Task: estimate the r2SCAN+D4 result for GeS₄Sb₄ [P3̄m1, #164].
Answer: total solar absorptance of a smooth, flat surface 51 %, plasmonic quality factor −ε1/ε2 at 633 nm 0.00, optical reflectivity at a wavelength of 633 nm 52 % and ΔR between polarizations at 633 nm 14 points

Task: estimate the DFT (r2SCAN) result for Fe₃Ir₅ [Cmmm, #65].
Answer: total solar absorptance of a smooth, flat surface 28 %, visible light transmittance of a film 10 nm thick 8 %, plasmonic quality factor −ε1/ε2 at 250 nm 0.71 and optical reflectivity at a wavelength of 250 nm 58 %